Crystal & Symmetry & Functional & Remark & Bulk over shear modulus & Longitudinal sound speed [km/s] & Transverse sound speed [km/s] & Mean sound speed [km/s] & Debye temperature [K] & Minimum lattice thermal conductivity [W/(m K)] \\
\hline
Cu3Pd2Ti2 & C2/m, No. 12 & DFT-r2SCAN & metallic, and in good metals electrons carry most of the heat & 3.22 & 5.25 & 2.46 & 2.77 & 344 & 0.98 \\
Mg2Rh3Sn2 & R3m, No. 160 & DFT-r2SCAN & metallic, and in good metals electrons carry most of the heat & 2.21 & 5.06 & 2.69 & 3.00 & 345 & 0.87 \\
GaIrMg2Sr & P4/mmm, No. 123 & DFT-r2SCAN & metallic, and in good metals electrons carry most of the heat & 2.48 & 4.24 & 2.17 & 2.43 & 250 & 0.57 \\
RhIr5B4 & C2/m & DFT-r2SCAN & metallic, and in good metals electrons carry most of the heat & 3.02 & 5.27 & 2.53 & 2.84 & 373 & 1.1 \\